Computed values

Calculations on monoclinic Cu<sub>3</sub>Al (C2/m) with PET-OMAD-S (machine-learned potential) (remark: doubtful) yield a conventional cell volume of 95.44 Å³ and a number of formula units Z of 2.

With HSE06, we obtain for tetragonal NbPt<sub>2</sub>Al<sub>5</sub> (I4/mmm) a conventional cell volume of 244.9 Å³, a number of atoms in the cell of 16 and a volume per atom of 15.31 Å³.

With r2SCAN, we obtain for tetragonal Ni<sub>9</sub>CuSi<sub>2</sub> (P4/mmm) a conventional cell volume (12 atoms) of 126.2 Å³.

Calculations on triclinic CdSnGeAsP (P1) with r2SCAN+rVV10 yield a conventional cell volume (5 atoms) of 118.8 Å³.

Calculations on monoclinic InAlO<sub>3</sub> (C2/m) with AM05 yield a conventional cell volume of 220.5 Å³ and a number of atoms in the cell of 20.

Calculations on Y3CuO6 (P-1) with r2SCAN yield a conventional cell volume (Z = 1) of 128.6 Å³.

With r2SCAN, we obtain for NaSrHfSbO6 (F-43m) a conventional cell volume (40 atoms) of 518.8 Å³ and a volume per atom of 12.97 Å³.

With r2SCAN, we obtain for η-Nb<sub>3</sub>Fe<sub>3</sub>N (Fd-3m) a conventional cell volume (112 atoms) of 1497 Å³.

With r2SCAN+D3(BJ), we obtain for gamma-SeO<sub>2</sub> a conventional cell volume of 335.7 Å³ and a number of atoms in the cell of 24.

Calculations on orthorhombic CaZnF<sub>4</sub> (Cmmm) with PBE yield a conventional cell volume of 170.9 Å³, a number of formula units Z of 2 and a volume per atom of 14.24 Å³.

Calculations on monoclinic TaVSe<sub>5</sub> (Pm) with PET-OMat-S+D3(BJ) (machine-learned potential) yield a conventional cell volume (7 atoms) of 191.8 Å³ and a volume per atom of 27.40 Å³.

With r2SCAN, we obtain for CaCdCu4O6 (Pmm2) a conventional cell volume (12 atoms) of 143.8 Å³ and a volume per atom of 11.98 Å³.

With LDA, we obtain for cubic Kr (Fm-3m) a conventional cell volume of 151.4 Å³ and a number of atoms in the cell of 4.

With HSE06, we obtain for wolframite-type ScTaO<sub>4</sub> (P2/c) a conventional cell volume of 140.0 Å³, a number of formula units Z of 2 and a volume per atom of 11.67 Å³.

Calculations on trigonal AsTeI (P3m1) with rev-vdW-DF2 yield a conventional cell volume (Z = 1) of 95.22 Å³.

With r2SCAN, we obtain for trigonal SrCoO<sub>6</sub>Cl (P312) a conventional cell volume (Z = 1) of 104.8 Å³.

Calculations on Ti4AuAl3 (P4/mmm) with r2SCAN+SOC yield a conventional cell volume (Z = 1) of 129.2 Å³ and a volume per atom of 16.15 Å³.

Calculations on rhombohedral Pb<sub>2</sub>SSe (R-3m) with LDA yield a conventional cell volume (hexagonal axes) of 308.9 Å³, a number of atoms in the cell of 12 and a volume per atom of 25.74 Å³.

With PET-OMat-S (machine-learned potential), we obtain for orthorhombic Nb<sub>2</sub>CSi (Pmn2<sub>1</sub>) a conventional cell volume of 114.6 Å³ and a number of atoms in the cell of 8.

Calculations on cubic TlI (Fm-3m) with PBE yield a conventional cell volume (8 atoms) of 362.4 Å³.

With PET-OMat-S (machine-learned potential), we obtain for monoclinic In<sub>5</sub>Ga<sub>3</sub>Al<sub>2</sub>As<sub>10</sub> (Pm) a conventional cell volume of 531.2 Å³ and a number of formula units Z of 1.

Calculations on BiSb (R3m) with r2SCAN yield a conventional cell volume (hexagonal axes) of 204.8 Å³, a number of formula units Z of 3 and a volume per atom of 34.14 Å³.

With r2SCAN+rVV10, we obtain for tetragonal KBaCu<sub>2</sub>Te<sub>4</sub> (I4mm) a conventional cell volume of 458.9 Å³ and a number of atoms in the cell of 16.

With PBE+U, we obtain for orthorhombic Cs<sub>2</sub>VF<sub>5</sub> (Cmcm) a conventional cell volume of 706.6 Å³ and a number of formula units Z of 4.

With r2SCAN, we obtain for SrS2 (I4/mcm) a conventional cell volume (12 atoms) of 288.4 Å³.

Calculations on Ca2CuIn3 (Cm) with r2SCAN yield a conventional cell volume (12 atoms) of 296.0 Å³.

With r2SCAN, we obtain for hexagonal MgAl<sub>2</sub>N<sub>2</sub> (P6<sub>3</sub>/mmc) a conventional cell volume of 111.6 Å³, a number of formula units Z of 2 and a volume per atom of 11.16 Å³.

Calculations on monoclinic Li<sub>2</sub>Zr<sub>6</sub>Ta<sub>3</sub>C<sub>6</sub>O<sub>6</sub> (C2/m) with r2SCAN yield a conventional cell volume (Z = 2) of 551.1 Å³.

With LDA, we obtain for rhombohedral Cr<sub>2</sub>Se<sub>3</sub> (R-3) a conventional cell volume (hexagonal axes) of 537.4 Å³ and a number of formula units Z of 6.

With LDA, we obtain for orthorhombic Cs<sub>2</sub>MgZnTl<sub>2</sub>F<sub>8</sub> (Amm2) a conventional cell volume of 453.8 Å³ and a number of atoms in the cell of 28.

Calculations on monoclinic Bi<sub>3</sub>GaO<sub>6</sub> (P2<sub>1</sub>/c) with r2SCAN yield a conventional cell volume (20 atoms) of 277.4 Å³.

Calculations on 2H-CuAlO<sub>2</sub> (P6<sub>3</sub>/mmc) with PBEsol yield a conventional cell volume (Z = 2) of 79.37 Å³ and a volume per atom of 9.921 Å³.